Computed values

compound, functional, conventional cell volume [Å³], number of atoms in the cell
chalcopyrite lithium aluminum telluride, r2SCAN0, 476.1, 16